Calculated properties

Q: What does PBEsol+DMFT give for infinite-layer SrCuO2 (P4/mmm, no. 123) (+2.25% [100] uniaxial strain, lateral dimensions fixed)?
A: The electronic specific-heat coefficient γ is 2.640 mJ/(mol K²).

Q: What does PBEsol+DMFT give for HfZrCo2Cu2Zn2 (P-4m2, no. 115)?
A: The electronic specific-heat coefficient γ is 28.880 mJ/(mol K²).

Task: estimate the r2SCAN result for La2Au3ZnSi4 (P-4m2, no. 115).
Answer: ΔE_hull 15 meV/atom, E_coh 4.47 eV/atom, D(E_F) 0.21 per eV per atom, band-structure Sommerfeld coefficient γ_band 5.0 mJ/(mol K²), density 8.92 g cm⁻³ and DFT+SOC formation energy -0.667 eV/atom

Task: estimate the r2SCAN result for Ca8PtAg2 (Cm, no. 8).
Answer: ΔE_hull 71 meV/atom, E_coh 2.85 eV/atom, D(E_F) 0.69 per eV per atom, band-structure Sommerfeld coefficient γ_band 17.8 mJ/(mol K²), density 3.36 g cm⁻³ and DFT+SOC formation energy -0.285 eV/atom

Task: estimate the r2SCAN result for BaPt2P2 (I4/mmm).
Answer: ΔE_hull 124 meV/atom, E_coh 4.96 eV/atom, D(E_F) 0.48 per eV per atom, band-structure Sommerfeld coefficient γ_band 5.60 mJ/(mol K²), density 9.40 g cm⁻³ and DFT+SOC formation energy -0.910 eV/atom

Task: estimate the PBEsol+DMFT result for TaNi7 (Fm-3m, no. 225) (-3% [110] uniaxial strain).
Answer: electronic specific-heat coefficient γ 41.704 mJ/(mol K²)

Q: What does r2SCAN give for Na2Mg2F7 (Fd-3m)?
A: The ΔE_hull is 88 meV/atom, the E_coh is 4.18 eV/atom, the D(E_F) is 1.08 per eV per atom, the band-structure Sommerfeld coefficient γ_band is 27.9 mJ/(mol K²) and the density is 2.80 g cm⁻³.

Q: What does r2SCAN give for BiPt3O6 (Cmmm, no. 65)?
A: The ΔE_hull is 93 meV/atom, the E_coh is 4.34 eV/atom, the D(E_F) is 0.25 per eV per atom, the band-structure Sommerfeld coefficient γ_band is 5.8 mJ/(mol K²), the density is 11.65 g cm⁻³ and the DFT+SOC formation energy is -0.672 eV/atom.